Calculated properties

## monoclinic hafnium oxide (No. 14), Si_Hf-Si_Hf
PBE0 results
complex binding energy ((Si_Hf-Si_Hf)• formed from Si_Hf× + Si_Hf•, positive if bound): 0.92 eV
complex binding energy ((Si_Hf-Si_Hf)× formed from Si_Hf× + Si_Hf×, positive if bound): 0.69 eV
complex binding energy ((Si_Hf-Si_Hf)′′ formed from Si_Hf′ + Si_Hf′, positive if bound): 0.49 eV

## zircon-type ZrSiO₄, Y_Zr-Y_Zr
hybrid DFT (HSE06) results
complex binding energy (p-type limit, EF = Ev, positive if bound): 0.28 eV
complex binding energy (EF = Ev + Eg/2, positive if bound): -0.33 eV
complex binding energy (Fermi level at the host's own trapped electron's level, positive if bound): -0.33 eV
complex binding energy (neutral defects, positive if bound): 0.36 eV

## m-zirconia, Sr_Zr-F_O
hybrid DFT (HSE06) results
remark: the host may rearrange around F_O–Sr_Zr(+1); the host may rearrange around Sr_Zr(0)
complex binding energy ((F_O-Sr_Zr)• formed from F_O• + Sr_Zr×, positive if bound): 0.51 eV

## 4H-silicon carbide (No. 186), Si_C-As_Si
hybrid DFT (HSE06) results
remark: As_Si–Si_C(+1) can rearrange into a lower defect; As_Si–Si_C can rearrange into a lower defect
complex binding energy (p-type limit, EF = Ev, positive if bound): 0.35 eV
complex binding energy (EF = Ev + Eg/2, positive if bound): 0.65 eV
complex binding energy (neutral defects, positive if bound): 0.65 eV

## beta-Si3N4 (P63/m), P on Si's site next to a vacancy of Si
hybrid DFT (HSE06) results
remark: the host may rearrange around P_Si–v_Si(-2); P_Si–v_Si can rearrange into a lower defect; v_Si can rearrange into a lower defect
complex binding energy ((P_Si-V_Si)′′ formed from P_Si• + V_Si′′′, positive if bound): 2.30 eV

## gallium nitride (GaN), Li_Ga-Li_Ga
hybrid DFT (HSE06) results
remark: the host may rearrange around Li_Ga–Li_Ga(0)
complex binding energy (p-type limit, EF = Ev, positive if bound): 1.70 eV
complex binding energy (neutral defects, positive if bound): 1.80 eV

## molybdenite (molybdenum disulfide) (No. 194), Re_Mo-P_S
hybrid DFT (HSE06) results
remark: the donor level of Re_Mo is probably too deep
complex binding energy ((P_S-Re_Mo)× formed from P_S′ + Re_Mo•, positive if bound): 0.71 eV

## quartz (silica) (No. 154), Mg_Si-As_Si
DFT (r2SCAN) results
complex binding energy ((As_Si-Mg_Si)× formed from As_Si• + Mg_Si′, positive if bound): 1.71 eV
complex binding energy ((As_Si-Mg_Si)′ formed from As_Si• + Mg_Si′′, positive if bound): 2.65 eV

## sapphire (alumina), Zn_Al-Ga_Al
hybrid DFT (HSE06) results
remark: some electrons of Ga_Al–Zn_Al(-3) may be the host's own; some electrons of Ga_Al(-2) may be the host's own
complex binding energy (n-type limit, EF = Ec, positive if bound): -0.72 eV

## bixbyite indium oxide (No. 206), V_In-Zn_In
hybrid DFT (HSE06) results
remark: Zn_In–v_In(-4) may not be converged
complex binding energy (n-type limit, EF = Ec, positive if bound): -0.94 eV

## cubic yttrium oxide (No. 206), V_O-Ge_Y
hybrid DFT (HSE06) results
complex binding energy (Fermi level at the host's own trapped hole's level, positive if bound): 0.62 eV
complex binding energy (EF = Ev + Eg/2, positive if bound): 0.84 eV
complex binding energy (neutral defects, positive if bound): 2.34 eV

## zinc-blende GaP (F-43m), Mg on Ga's site next to a vacancy of P
hybrid DFT (HSE06) results
remark: v_P can rearrange into a lower defect
complex binding energy ((Mg_Ga-V_P)•• formed from Mg_Ga′ + V_P•••, positive if bound): 1.31 eV
complex binding energy ((Mg_Ga-V_P)× formed from Mg_Ga′ + V_P•, positive if bound): 1.05 eV
complex binding energy ((Mg_Ga-V_P)′ formed from Mg_Ga′ + V_P×, positive if bound): 0.91 eV
complex binding energy ((Mg_Ga-V_P)′′ formed from Mg_Ga′ + V_P′, positive if bound): 0.30 eV
complex binding energy ((Mg_Ga-V_P)′′′ formed from Mg_Ga′ + V_P′′, positive if bound): 0.19 eV

## zinc-blende ZnSe (F-43m), Cl on Se's site next to Cl on Se's site
hybrid DFT (HSE06) results
complex binding energy ((Cl_Se-Cl_Se)•• formed from Cl_Se• + Cl_Se•, positive if bound): -0.37 eV

## HZO (HfZrO₄) (No. 7), Ti_Hf-Sc_Hf, ordered mixed crystal
hybrid DFT (HSE06) results
remark: the host may rearrange around Sc_Hf–Ti_Hf(+1)
complex binding energy ((Sc_Hf-Ti_Hf)• formed from Sc_Hf× + Ti_Hf•, positive if bound): 0.09 eV

## silicon (Si), Pt_Si-Al_Si
hybrid DFT (HSE06) results
complex binding energy (p-type limit, EF = Ev, positive if bound): 1.23 eV
complex binding energy (EF = Ev + Eg/2, positive if bound): 0.75 eV
complex binding energy (n-type limit, EF = Ec, positive if bound): 0.37 eV
complex binding energy (neutral defects, positive if bound): 1.32 eV

## InGaZnO4 (P2/m), Al on Zn's site next to a vacancy of Zn, an ordered alloy
hybrid DFT (HSE06) results
complex binding energy (EF = Ev + Eg/2, positive if bound): 0.92 eV
complex binding energy (n-type limit, EF = Ec, positive if bound): 0.92 eV

## monoclinic gallium oxide, Zn_Ga-Si_Ga
PBE0 results
complex binding energy ((Si_Ga-Zn_Ga)• formed from Si_Ga• + Zn_Ga×, positive if bound): 0.28 eV
complex binding energy ((Si_Ga-Zn_Ga)× formed from Si_Ga• + Zn_Ga′, positive if bound): 0.54 eV

## wurtzite beryllium oxide (No. 186), V_Be-V_Be
hybrid DFT (HSE06) results
remark: v_Be–v_Be(+1) can rearrange into a lower defect; the host may rearrange around v_Be–v_Be(+1); v_Be–v_Be can rearrange into a lower defect
complex binding energy ((V_Be-V_Be)• formed from V_Be× + V_Be•, positive if bound): 0.75 eV

## gallium arsenide (GaAs), B_Ga-B_Ga
DFT (r2SCAN) results
complex binding energy ((B_Ga-B_Ga)× formed from B_Ga× + B_Ga×, positive if bound): -0.13 eV

## aluminum nitride (AlN), O_N-B_Al
hybrid DFT (HSE06) results
complex binding energy (p-type limit, EF = Ev, positive if bound): 0.31 eV
complex binding energy (EF = Ev + Eg/2, positive if bound): 0.85 eV
complex binding energy (n-type limit, EF = Ec, positive if bound): 1.32 eV
complex binding energy (neutral defects, positive if bound): 1.41 eV

## fluorite calcium fluoride, Fᵢ-La_Ca
hybrid DFT (HSE06) results
remark: the host may rearrange around F_i(+1)
complex binding energy (Fermi level at the host's own trapped hole's level, positive if bound): -0.24 eV

## zinc oxide (ZnO), Na_Zn-Ga_Zn
hybrid DFT (HSE06) results
remark: a level of Na_Zn may be missing
complex binding energy (p-type limit, EF = Ev, positive if bound): 0.56 eV
complex binding energy (EF = Ev + Eg/2, positive if bound): 0.56 eV
complex binding energy (n-type limit, EF = Ec, positive if bound): 0.56 eV
complex binding energy (neutral defects, positive if bound): 3.09 eV

## aluminum arsenide (AlAs), V_Al-Si_Al
hybrid DFT (HSE06) results
remark: Si_Al–v_Al can rearrange into a lower defect; v_Al can rearrange into a lower defect
complex binding energy ((Si_Al-V_Al)• formed from Si_Al• + V_Al×, positive if bound): 0.15 eV
complex binding energy ((Si_Al-V_Al)× formed from Si_Al• + V_Al′, positive if bound): 0.58 eV
complex binding energy ((Si_Al-V_Al)′ formed from Si_Al• + V_Al′′, positive if bound): 0.85 eV
complex binding energy ((Si_Al-V_Al)′′ formed from Si_Al• + V_Al′′′, positive if bound): 1.12 eV

## HfSiO4 (I41/amd), La on Hf's site next to La on Hf's site
hybrid DFT (HSE06) results
complex binding energy (p-type limit, EF = Ev, positive if bound): -0.36 eV
complex binding energy (EF = Ev + Eg/2, positive if bound): -0.27 eV
complex binding energy (n-type limit, EF = Ec, positive if bound): -0.27 eV
complex binding energy (neutral defects, positive if bound): 0.00 eV